crystal, space group, functional, result
Pr2NF3, C2/m, r²SCAN shifted to the HSE06 gap, long-wavelength index of refraction 1.95; electronic part of the relative permittivity (ε_el) 3.78; index of refraction at 589 nm 2.00; birefringence Δn at long wavelengths 0.080; optical anisotropy Δn (589 nm) 0.094; Abbe number (ν_d) 25
CaYMg intermetallic, I4mm, r2SCAN, magnetic transition temperature from mean-field theory (MFT) 94 K